DFT results

r2SCAN+rVV10 predicts that trigonal InSnSe (P-3m1) has a work function of the layer of 4.68 eV, a layer thickness d (between outermost atomic centres) of 9.00 Å, a monolayer strain on release from the crystal of -0.5 %, an interlayer d-spacing of the bulk of 11.94 Å and a shortest interlayer contact of 3.88 Å.
r2SCAN+rVV10 predicts that rhombohedral zirconium(I) fluoride (R-3m) has a work function of the layer of 3.25 eV, a layer thickness d (between outermost atomic centres) of 4.95 Å, a monolayer strain on release from the crystal of -0.2 %, an interlayer d-spacing of the bulk of 7.09 Å and a shortest interlayer contact of 2.87 Å.